BaLaAuTe3 (Pnma) by r2SCAN+rVV10 → 5p-projected electron count per Ba site in the occupied bands 6.0, occupied Ba 5p band centre relative to the VBM -13.52 eV, 5d-projected electron count per La site in the occupied bands 2.0, 4f-projected electron count per La site in the occupied bands 0.2, occupied La 4f band centre relative to the VBM -1.27 eV, 5d-projected electron count per Au site in the occupied bands 9.8
ScZr4Zn5 (P4/mmm) by r2SCAN meta-GGA → 3d-projected electron count per Sc site in the occupied bands 2.2, mean energy of the filled scandium 3d states measured from the Fermi level -1.45 eV, 4d-projected electron count per Zr site in the occupied bands 3.5, mean energy of the filled zirconium 4d states measured from the Fermi level -1.64 eV, 3d-projected electron count per Zn site in the occupied bands 9.9, mean energy of the filled zinc 3d states measured from the Fermi level -7.20 eV
PdNi8 (I4/mmm, no. 139) by r2SCAN meta-GGA → 3d-projected electron count per Ni site in the occupied bands 8.8, mean energy of the filled nickel 3d states measured from the Fermi level -2.33 eV, 4d-projected electron count per Pd site in the occupied bands 9.3, mean energy of the filled palladium 4d states measured from the Fermi level -3.79 eV
Nb5VRu4 (P4/mmm) by r2SCAN meta-GGA → 4d-projected electron count per Nb site in the occupied bands 4.1, mean energy of the filled niobium 4d states measured from the Fermi level -3.09 eV, 3d-projected electron count per V site in the occupied bands 3.9, mean energy of the filled vanadium 3d states measured from the Fermi level -1.46 eV, 4d-projected electron count per Ru site in the occupied bands 7.3, mean energy of the filled ruthenium 4d states measured from the Fermi level -3.46 eV
CrPtYO6 (P-31c, no. 163) by r2SCAN meta-GGA → 4d-projected electron count per Y site in the occupied bands 1.0, mean energy of the filled yttrium 4d states measured from the Fermi level -3.99 eV, 5d-projected electron count per Pt site in the occupied bands 7.4, mean energy of the filled platinum 5d states measured from the Fermi level -4.34 eV, 3d-projected electron count per Cr site in the occupied bands 3.9, mean energy of the filled chromium 3d states measured from the Fermi level -3.64 eV
C14H8BrFe2NO6S2 (P-1, no. 2) by r2SCAN+rVV10 → 4p-projected electron count per Br site in the occupied bands 5.0, occupied Br 4p band centre relative to the VBM -2.97 eV
Cr4W3V (P4/mmm, no. 123) by r2SCAN meta-GGA → 3d-projected electron count per V site in the occupied bands 3.8, mean energy of the filled vanadium 3d states measured from the Fermi level -1.65 eV, 5d-projected electron count per W site in the occupied bands 4.9, mean energy of the filled tungsten 5d states measured from the Fermi level -2.95 eV, 3d-projected electron count per Cr site in the occupied bands 5.2, mean energy of the filled chromium 3d states measured from the Fermi level -2.04 eV
BaNiIrSi2 (I-4m2) by r2SCAN meta-GGA → 3p-projected electron count per Si site in the occupied bands 3.1, mean energy of the filled silicon 3p states measured from the Fermi level -3.55 eV
LuLa2SbO7 (Imma, no. 74) by r2SCAN meta-GGA → 2p-projected electron count per O site in the occupied bands 4.9, occupied O 2p band centre relative to the VBM -2.34 eV
PdS2O6F2 (palladium(II) fluorosulfate) (P-3, no. 147) by r2SCAN+rVV10 → 4d-projected electron count per Pd site in the occupied bands 8.4, occupied Pd 4d band centre relative to the VBM -1.90 eV, 3p-projected electron count per S site in the occupied bands 1.3, occupied S 3p band centre relative to the VBM -7.27 eV, 2p-projected electron count per O site in the occupied bands 4.8, occupied O 2p band centre relative to the VBM -4.00 eV
weberite GaCuNa2F7 by r2SCAN+U → 3d-projected electron count per Cu site in the occupied bands 9.1, occupied Cu 3d band centre relative to the VBM -2.96 eV, 4s-projected electron count per Ga site in the occupied bands 0.4, occupied Ga 4s band centre relative to the VBM -6.56 eV, 4p-projected electron count per Ga site in the occupied bands 0.5, occupied Ga 4p band centre relative to the VBM -4.47 eV
GaNiCoSc2 (Imm2, no. 44) by r2SCAN meta-GGA → 3d-projected electron count per Sc site in the occupied bands 1.9, mean energy of the filled scandium 3d states measured from the Fermi level -2.03 eV, 3d-projected electron count per Co site in the occupied bands 8.0, mean energy of the filled cobalt 3d states measured from the Fermi level -1.58 eV, 3d-projected electron count per Ni site in the occupied bands 8.9, mean energy of the filled nickel 3d states measured from the Fermi level -2.24 eV
SnInAg5 (P4/mmm, no. 123) by r2SCAN meta-GGA → 5s-projected electron count per Sn site in the occupied bands 1.6, mean energy of the filled tin 5s states measured from the Fermi level -7.61 eV, 5p-projected electron count per Sn site in the occupied bands 3.2, mean energy of the filled tin 5p states measured from the Fermi level -2.88 eV
AuPd14Sc (P4/mmm, no. 123) by r2SCAN meta-GGA → 3d-projected electron count per Sc site in the occupied bands 1.6, mean energy of the filled scandium 3d states measured from the Fermi level -2.74 eV, 4d-projected electron count per Pd site in the occupied bands 9.3, mean energy of the filled palladium 4d states measured from the Fermi level -2.45 eV, 5d-projected electron count per Au site in the occupied bands 9.7, mean energy of the filled gold 5d states measured from the Fermi level -4.17 eV
V2Te2O7F2 (P-1, no. 2) by r2SCAN+U+rVV10 → 3d-projected electron count per V site in the occupied bands 3.0, occupied V 3d band centre relative to the VBM -3.16 eV, 5s-projected electron count per Te site in the occupied bands 1.4, occupied Te 5s band centre relative to the VBM -9.12 eV, 5p-projected electron count per Te site in the occupied bands 1.7, occupied Te 5p band centre relative to the VBM -5.65 eV
Cu2PdNi (Pmmn, no. 59) by r2SCAN meta-GGA → 3d-projected electron count per Ni site in the occupied bands 8.9, mean energy of the filled nickel 3d states measured from the Fermi level -1.61 eV, 4d-projected electron count per Pd site in the occupied bands 9.5, mean energy of the filled palladium 4d states measured from the Fermi level -3.24 eV, 3d-projected electron count per Cu site in the occupied bands 9.8, mean energy of the filled copper 3d states measured from the Fermi level -2.67 eV
Sr3PdPt6B2 (R-3m) by r2SCAN meta-GGA → 4d-projected electron count per Pd site in the occupied bands 9.5, mean energy of the filled palladium 4d states measured from the Fermi level -2.60 eV, 5d-projected electron count per Pt site in the occupied bands 9.0, mean energy of the filled platinum 5d states measured from the Fermi level -3.68 eV, 2p-projected electron count per B site in the occupied bands 2.6, mean energy of the filled boron 2p states measured from the Fermi level -5.27 eV
Y2ZnAl3 (Fmmm) by r2SCAN meta-GGA → 4d-projected electron count per Y site in the occupied bands 2.3, mean energy of the filled yttrium 4d states measured from the Fermi level -1.92 eV, 3d-projected electron count per Zn site in the occupied bands 9.9, mean energy of the filled zinc 3d states measured from the Fermi level -7.43 eV, 3p-projected electron count per Al site in the occupied bands 2.4, mean energy of the filled aluminum 3p states measured from the Fermi level -2.50 eV
Mg5EuSb4 (P-3m1, no. 164) by r2SCAN+rVV10 → 5d-projected electron count per Eu site in the occupied bands 1.5, 4f-projected electron count per Eu site in the occupied bands 6.9, mean energy of the filled europium 4f states measured from the Fermi level -0.24 eV, 5s-projected electron count per Sb site in the occupied bands 1.7, mean energy of the filled antimony 5s states measured from the Fermi level -9.82 eV, 5p-projected electron count per Sb site in the occupied bands 4.7
Pd8SbP2 (C2/m, no. 12) by r2SCAN meta-GGA → 3p-projected electron count per P site in the occupied bands 3.4, mean energy of the filled phosphorus 3p states measured from the Fermi level -5.41 eV
TmP (thulium phosphide) (Fm-3m, no. 225) by r2SCAN meta-GGA → 5d-projected electron count per Tm site in the occupied bands 2.0, 3p-projected electron count per P site in the occupied bands 4.0, mean energy of the filled phosphorus 3p states measured from the Fermi level -2.35 eV
IrYCa2O6 (P2_1/c, no. 14) by r2SCAN meta-GGA → 4d-projected electron count per Y site in the occupied bands 1.3, mean energy of the filled yttrium 4d states measured from the Fermi level -4.10 eV, 5d-projected electron count per Ir site in the occupied bands 6.3, mean energy of the filled iridium 5d states measured from the Fermi level -4.67 eV, 2p-projected electron count per O site in the occupied bands 5.0, mean energy of the filled oxygen 2p states measured from the Fermi level -3.67 eV
Pd2SmSi (Pnma, no. 62) by r2SCAN meta-GGA → 5d-projected electron count per Sm site in the occupied bands 2.1, mean energy of the filled samarium 5d states measured from the Fermi level -2.89 eV, 4d-projected electron count per Pd site in the occupied bands 9.3, mean energy of the filled palladium 4d states measured from the Fermi level -3.68 eV, 3p-projected electron count per Si site in the occupied bands 3.0, mean energy of the filled silicon 3p states measured from the Fermi level -3.47 eV
La2FeAgC (P4/mmm) by r2SCAN meta-GGA → 5d-projected electron count per La site in the occupied bands 2.2, mean energy of the filled lanthanum 5d states measured from the Fermi level -2.03 eV, 4f-projected electron count per La site in the occupied bands 0.2, mean energy of the filled lanthanum 4f states measured from the Fermi level -1.81 eV, 3d-projected electron count per Fe site in the occupied bands 6.6, mean energy of the filled iron 3d states measured from the Fermi level -2.27 eV
Ga3Pt4Ca2Si (P-4m2, no. 115) by r2SCAN meta-GGA → 5d-projected electron count per Pt site in the occupied bands 9.0, mean energy of the filled platinum 5d states measured from the Fermi level -3.88 eV, 4s-projected electron count per Ga site in the occupied bands 1.3, mean energy of the filled gallium 4s states measured from the Fermi level -6.94 eV, 4p-projected electron count per Ga site in the occupied bands 2.4, mean energy of the filled gallium 4p states measured from the Fermi level -3.59 eV
Na2TlInF6 (R3) by r2SCAN meta-GGA → 5p-projected electron count per In site in the occupied bands 0.6, occupied In 5p band centre relative to the VBM -3.56 eV, 2p-projected electron count per F site in the occupied bands 5.6, occupied F 2p band centre relative to the VBM -2.56 eV
AuPb2 (I4/mcm) by r2SCAN meta-GGA → 5d-projected electron count per Au site in the occupied bands 9.7, mean energy of the filled gold 5d states measured from the Fermi level -4.54 eV, 6s-projected electron count per Pb site in the occupied bands 1.8, mean energy of the filled lead 6s states measured from the Fermi level -8.17 eV, 6p-projected electron count per Pb site in the occupied bands 2.3, mean energy of the filled lead 6p states measured from the Fermi level -2.96 eV
NiMoO4·H2O (C2/c, no. 15) by r2SCAN+U → 3d-projected electron count per Ni site in the occupied bands 8.2, occupied Ni 3d band centre relative to the VBM -2.46 eV, 4d-projected electron count per Mo site in the occupied bands 3.4, occupied Mo 4d band centre relative to the VBM -4.06 eV, 2p-projected electron count per O site in the occupied bands 4.9, occupied O 2p band centre relative to the VBM -2.96 eV
GeH2I2 (C2/m) by r2SCAN+rVV10 → 4s-projected electron count per Ge site in the occupied bands 2.0, occupied Ge 4s band centre relative to the VBM -6.43 eV, 4p-projected electron count per Ge site in the occupied bands 1.9, 1s-projected electron count per H site in the occupied bands 1.0, occupied H 1s band centre relative to the VBM -4.97 eV, 5p-projected electron count per I site in the occupied bands 5.1
Mn6MgSr8O20 (P1, no. 1) by r2SCAN+U → 3d-projected electron count per Mn site in the occupied bands 4.9, occupied Mn 3d band centre relative to the VBM -4.06 eV, 2p-projected electron count per O site in the occupied bands 5.2, occupied O 2p band centre relative to the VBM -2.79 eV
V3NaCl8 (R-3m, no. 166) by r2SCAN+U+rVV10 → 3d-projected electron count per V site in the occupied bands 3.5, mean energy of the filled vanadium 3d states measured from the Fermi level -1.67 eV, 3p-projected electron count per Cl site in the occupied bands 5.5, mean energy of the filled chlorine 3p states measured from the Fermi level -3.80 eV
BaBi6O20As4 (P-1, no. 2) by r2SCAN meta-GGA → 5p-projected electron count per Ba site in the occupied bands 5.9, occupied Ba 5p band centre relative to the VBM -9.99 eV, 6s-projected electron count per Bi site in the occupied bands 1.8, occupied Bi 6s band centre relative to the VBM -7.78 eV, 6p-projected electron count per Bi site in the occupied bands 1.3, occupied Bi 6p band centre relative to the VBM -3.34 eV